- K2TlCaBr5 in Cmc2_1, #36: r2SCAN+rVV10 energy above hull 65 meV/atom, cohesive energy 3.35 eV/atom, density 3.76 g/cm³, formation energy with spin-orbit coupling -1.792 eV/atom